MgZn7Se8 (F-43m), Ti on Mg's site by r²SCAN with HSE06 band edges (remark: further charges may be stable) -> ZPL energy for hole capture by the 0 charge state 1.63 eV, Franck-Condon shift dFC for capture of a hole by a center of charge 0 0.34 eV, average phonon energy ⟨ħω⟩ for hole trapping at a defect of charge 0 24 meV, lower bound on the Huang–Rhys factor S for hole capture in charge state 0 14.2, classical barrier ΔEb for non-radiative hole capture in the 0 charge state 1.20 eV, luminescence band maximum for radiative capture of a hole by the defect with charge 0 1.29 eV
K3Al2As3 (P21/m, no. 11), Pr-on-K substitution, site 2e at 0.03 0.25 0.15 by r²SCAN+rVV10 with HSE06 band edges (remark: further charges may be stable) -> ZPL energy for hole capture by the +1 charge state 1.21 eV, Franck-Condon shift dFC for capture of a hole by a center of charge +1 0.22 eV, average phonon energy ⟨ħω⟩ for hole trapping at a defect of charge +1 28 meV, lower bound on the Huang–Rhys factor S for hole capture in charge state +1 7.8, classical barrier ΔEb for non-radiative hole capture in the +1 charge state 1.10 eV, luminescence band maximum for radiative capture of a hole by the defect with charge +1 0.99 eV
delafossite LaCuO2, C-on-O substitution by r²SCAN with HSE06 band edges -> ZPL energy for hole capture by the -1 charge state 2.46 eV, Franck-Condon shift dFC for capture of a hole by a center of charge -1 0.52 eV, average phonon energy ⟨ħω⟩ for hole trapping at a defect of charge -1 43 meV, lower bound on the Huang–Rhys factor S for hole capture in charge state -1 12.0, luminescence band maximum for radiative capture of a hole by the defect with charge -1 1.94 eV
ordered CuGaSe0.5S1.5 (C2, no. 5), Dy-on-Cu substitution by r²SCAN with HSE06 band edges (remark: further charges may be stable) -> ZPL energy for hole capture by the 0 charge state 1.30 eV, Franck-Condon shift dFC for capture of a hole by a center of charge 0 0.50 eV, average phonon energy ⟨ħω⟩ for hole trapping at a defect of charge 0 23 meV, lower bound on the Huang–Rhys factor S for hole capture in charge state 0 21.3, classical barrier ΔEb for non-radiative hole capture in the 0 charge state 0.32 eV, luminescence band maximum for radiative capture of a hole by the defect with charge 0 0.80 eV